Simulation summary

Task: estimate the r²SCAN result for Cu2Ag3Zn7 in P2/m.
Answer: E$_{hull}$ 96 meV per atom, cohesive energy 2.21 eV atom⁻¹, total density of states (TDOS) at E$_F$ 0.21 per eV per atom, unenhanced Sommerfeld coefficient γ 6.0 mJ/(mol K²) and calculated density 8.49 g/cm^3

Q: What does r²SCAN give for Sr2NiB10 in Pbam?
A: The E$_{hull}$ is 60 meV per atom, the cohesive energy is 5.84 eV atom⁻¹, the total density of states (TDOS) at E$_F$ is 0.06 per eV per atom, the unenhanced Sommerfeld coefficient γ is 1.9 mJ/(mol K²) and the calculated density is 4.16 g/cm^3.

Task: estimate the r2SCAN+rVV10 result for Ni$_5$SbSe$_2$ in I4/mmm, No. 139.
Answer: E$_{hull}$ 0.0 meV per atom, cohesive energy 4.35 eV atom⁻¹, total density of states (TDOS) at E$_F$ 0.66 per eV per atom, unenhanced Sommerfeld coefficient γ 12.48 mJ/(mol K²), calculated density 7.81 g/cm^3 and energy of formation including the spin-orbit interaction -0.252 eV atom⁻¹

Q: What does r²SCAN give for zirconium tantalum carbide (ZrTa$_2$C$_2$) in Immm, No. 71?
A: The E$_{hull}$ is 50 meV per atom, the cohesive energy is 8.14 eV atom⁻¹, the total density of states (TDOS) at E$_F$ is 0.29 per eV per atom, the unenhanced Sommerfeld coefficient γ is 3.45 mJ/(mol K²), the calculated density is 11.36 g/cm^3 and the energy of formation including the spin-orbit interaction is -0.772 eV atom⁻¹.

Q: What does r²SCAN give for the Ba-Sr-Ca-Pt compound Ba$_2$SrCaPt in P4/mmm, No. 123?
A: The E$_{hull}$ is 57 meV per atom, the cohesive energy is 3.16 eV atom⁻¹, the total density of states (TDOS) at E$_F$ is 0.72 per eV per atom, the unenhanced Sommerfeld coefficient γ is 8.45 mJ/(mol K²), the calculated density is 4.31 g/cm^3 and the energy of formation including the spin-orbit interaction is -0.406 eV atom⁻¹.

Q: What does r²SCAN give for the Sr-Mg-In compound Sr$_3$Mg$_3$In$_8$ in Immm, No. 71?
A: The E$_{hull}$ is 13 meV per atom, the cohesive energy is 2.56 eV atom⁻¹, the total density of states (TDOS) at E$_F$ is 0.32 per eV per atom, the unenhanced Sommerfeld coefficient γ is 10.5 mJ/(mol K²) and the calculated density is 5.43 g/cm^3.

Q: What does r²SCAN give for the Ti-Cu-Au compound TiCuAu$_2$ in Pmmm, No. 47?
A: The E$_{hull}$ is 81 meV per atom, the cohesive energy is 4.14 eV atom⁻¹, the total density of states (TDOS) at E$_F$ is 0.42 per eV per atom, the unenhanced Sommerfeld coefficient γ is 3.96 mJ/(mol K²), the calculated density is 13.37 g/cm^3 and the energy of formation including the spin-orbit interaction is -0.311 eV atom⁻¹.

Q: What does r²SCAN give for barium magnesium zinc germanide (BaMg$_2$ZnGe) in I4mm, No. 107?
A: The E$_{hull}$ is 42 meV per atom, the cohesive energy is 2.56 eV atom⁻¹, the total density of states (TDOS) at E$_F$ is 0.37 per eV per atom, the unenhanced Sommerfeld coefficient γ is 4.30 mJ/(mol K²) and the calculated density is 4.27 g/cm^3.

Task: estimate the r2SCAN+rVV10 result for SrIrSb in C2/m.
Answer: E$_{hull}$ 107 meV per atom, cohesive energy 4.80 eV atom⁻¹, total density of states (TDOS) at E$_F$ 0.29 per eV per atom, unenhanced Sommerfeld coefficient γ 2.04 mJ/(mol K²), calculated density 8.54 g/cm^3 and energy of formation including the spin-orbit interaction -0.670 eV atom⁻¹

Q: What does r²SCAN give for the Pd-Pt-Zn compound Pd$_6$PtZn in P4/mmm, No. 123?
A: The E$_{hull}$ is 22 meV per atom, the cohesive energy is 4.15 eV atom⁻¹, the total density of states (TDOS) at E$_F$ is 1.32 per eV per atom, the unenhanced Sommerfeld coefficient γ is 24.80 mJ/(mol K²), the calculated density is 12.63 g/cm^3 and the energy of formation including the spin-orbit interaction is -0.181 eV atom⁻¹.

Q: What does r2SCAN+rVV10 give for Cs2Cu2NbTe4 in C222?
A: The E$_{hull}$ is 63 meV per atom, the cohesive energy is 3.62 eV atom⁻¹, the total density of states (TDOS) at E$_F$ is 0.23 per eV per atom, the unenhanced Sommerfeld coefficient γ is 4.86 mJ/(mol K²), the calculated density is 5.72 g/cm^3 and the energy of formation including the spin-orbit interaction is -0.662 eV atom⁻¹.

Task: estimate the r²SCAN result for the Mg-Ni-Ga compound Mg$_2$NiGa$_3$ in Cmcm, No. 63.
Answer: E$_{hull}$ 32 meV per atom, cohesive energy 3.01 eV atom⁻¹, total density of states (TDOS) at E$_F$ 0.31 per eV per atom, unenhanced Sommerfeld coefficient γ 4.44 mJ/(mol K²) and calculated density 5.53 g/cm^3

Task: estimate the r²SCAN result for neodymium nickel arsenide (Nd$_2$Ni$_{12}$As$_7$) in P$\bar{6}$, No. 174.
Answer: E$_{hull}$ 3 meV per atom, total density of states (TDOS) at E$_F$ 0.47 per eV per atom, unenhanced Sommerfeld coefficient γ 23.5 mJ/(mol K²) and calculated density 8.63 g/cm^3

Task: estimate the r2SCAN+U result for calcium lanthanum manganese oxide (Ca$_3$LaMn$_4$O$_{12}$) in Pm, No. 6.
Answer: E$_{hull}$ 6 meV per atom, total density of states (TDOS) at E$_F$ 0.11 per eV per atom, unenhanced Sommerfeld coefficient γ 5.2 mJ/(mol K²) and calculated density 5.15 g/cm^3

Q: What does r²SCAN give for nickel cobalt telluride (Ni$_2$CoTe$_4$) in Imma, No. 74?
A: The E$_{hull}$ is 0.0 meV per atom, the cohesive energy is 3.51 eV atom⁻¹, the total density of states (TDOS) at E$_F$ is 0.40 per eV per atom, the unenhanced Sommerfeld coefficient γ is 6.58 mJ/(mol K²), the calculated density is 7.65 g/cm^3 and the energy of formation including the spin-orbit interaction is -0.203 eV atom⁻¹.

Task: estimate the r²SCAN result for the Sc-Ir-Sn compound Sc$_3$Ir$_4$Sn in R$\bar{3}$m, No. 166.
Answer: E$_{hull}$ 48 meV per atom, cohesive energy 6.38 eV atom⁻¹, total density of states (TDOS) at E$_F$ 0.29 per eV per atom, unenhanced Sommerfeld coefficient γ 5.36 mJ/(mol K²), calculated density 12.74 g/cm^3 and energy of formation including the spin-orbit interaction -0.873 eV atom⁻¹

Task: estimate the r²SCAN result for the Sc-Mn-Ga compound Sc$_8$MnGa$_2$ in Immm, No. 71.
Answer: E$_{hull}$ 62 meV per atom, cohesive energy 3.99 eV atom⁻¹, total density of states (TDOS) at E$_F$ 0.56 per eV per atom, unenhanced Sommerfeld coefficient γ 14.5 mJ/(mol K²) and calculated density 3.87 g/cm^3

Q: What does r²SCAN give for the Ba-Ca-Au compound Ba$_2$Ca$_2$Au$_3$ in C2/m, No. 12?
A: The E$_{hull}$ is 79 meV per atom, the cohesive energy is 3.32 eV atom⁻¹, the total density of states (TDOS) at E$_F$ is 0.58 per eV per atom, the unenhanced Sommerfeld coefficient γ is 9.52 mJ/(mol K²), the calculated density is 6.63 g/cm^3 and the energy of formation including the spin-orbit interaction is -0.674 eV atom⁻¹.

Q: What does r²SCAN give for manganese iron tin nitride (MnFe$_2$SnN) in P4/mmm, No. 123?
A: The E$_{hull}$ is 165 meV per atom, the cohesive energy is 4.19 eV atom⁻¹, the total density of states (TDOS) at E$_F$ is 0.42 per eV per atom, the unenhanced Sommerfeld coefficient γ is 4.95 mJ/(mol K²), the calculated density is 7.84 g/cm^3 and the energy of formation including the spin-orbit interaction is -0.069 eV atom⁻¹.

Task: estimate the r2SCAN+rVV10 result for manganese vanadium sulfide (Mn$_2$VS$_6$) in C2/m, No. 12.
Answer: E$_{hull}$ 35 meV per atom, cohesive energy 4.22 eV atom⁻¹, total density of states (TDOS) at E$_F$ 0.43 per eV per atom, unenhanced Sommerfeld coefficient γ 9.18 mJ/(mol K²) and calculated density 3.59 g/cm^3

Task: estimate the r²SCAN result for ε-NbN.
Answer: E$_{hull}$ 246 meV per atom, cohesive energy 6.70 eV atom⁻¹, total density of states (TDOS) at E$_F$ 0.65 per eV per atom, unenhanced Sommerfeld coefficient γ 3.06 mJ/(mol K²) and calculated density 8.17 g/cm^3
Measurements on NbN (NaCl type, Fm-3m) find a cohesive energy of 7.49 eV per atom. Measurements on NbN (phase not stated) find a Sommerfeld coefficient of 2.6 mJ/(mol K²) (low-temperature specific heat) and a density of 8470 kg/m³, or 8.47 g/cm³.

Q: What does r²SCAN give for calcium iron zinc nitride (Ca$_2$FeZnN) in P4/mmm, No. 123?
A: The E$_{hull}$ is 99 meV per atom, the cohesive energy is 3.51 eV atom⁻¹, the total density of states (TDOS) at E$_F$ is 0.42 per eV per atom, the unenhanced Sommerfeld coefficient γ is 4.95 mJ/(mol K²) and the calculated density is 3.87 g/cm^3.

Task: estimate the r²SCAN result for the Sc-Rh-Ag compound Sc$_2$RhAg in P4/mmm, No. 123.
Answer: E$_{hull}$ 12 meV per atom, cohesive energy 4.75 eV atom⁻¹, total density of states (TDOS) at E$_F$ 0.69 per eV per atom, unenhanced Sommerfeld coefficient γ 6.48 mJ/(mol K²) and calculated density 6.84 g/cm^3

Q: What does r²SCAN give for barium iridium boride (BaIr$_2$B$_2$) in I4/mmm, No. 139?
A: The E$_{hull}$ is 0.0 meV per atom, the cohesive energy is 6.34 eV atom⁻¹, the total density of states (TDOS) at E$_F$ is 0.23 per eV per atom, the unenhanced Sommerfeld coefficient γ is 2.70 mJ/(mol K²), the calculated density is 10.16 g/cm^3 and the energy of formation including the spin-orbit interaction is -0.590 eV atom⁻¹.